{"compound": "Th2Ta3Si4", "space_group": "P21/c", "method": "r²SCAN", "magnetization M [μB/atom]": 0.00}
{"compound": "Mg2FeRh4Sn", "space_group": "P4/mmm", "method": "r²SCAN", "magnetization M [μB/atom]": 0.58}
{"compound": "dhcp La", "space_group": "P63/mmc", "method": "vdW-DF2", "magnetization M [μB/atom]": 0.00}
{"compound": "La12Fe6Ge", "space_group": "Im-3", "method": "r²SCAN", "magnetization M [μB/atom]": 0.00}
{"compound": "TiPoO4", "space_group": "I41/a", "method": "r²SCANh", "magnetization M [μB/atom]": 0.00}
{"compound": "Sr2BeO3", "space_group": "C2/c", "method": "r²SCAN", "magnetization M [μB/atom]": 0.00}
{"compound": "LiMnF3", "space_group": "Pc", "method": "r²SCAN+U", "magnetization M [μB/atom]": 0.00}
{"compound": "Cs3Re4O4(PO4)3", "space_group": "P-43m", "method": "r²SCAN", "magnetization M [μB/atom]": 0.08}